* TiV3C2P2 (space group P3m1), Se substituting for P (next to 3 Ti and 3 V), 1 in 8: GGA-PBEsol mean density of states in a window of roughly ±0.4 eV centred on E_F 0.415 states/eV per atom
* CoZr6Cl15 (space group Im-3m): r²SCAN Co root mean square displacement (1D RMSD) at 298 K 0.080 Å, Zr root mean square displacement (1D RMSD) at 298 K 0.097 Å, Cl root mean square displacement (1D RMSD) at 298 K 0.130 Å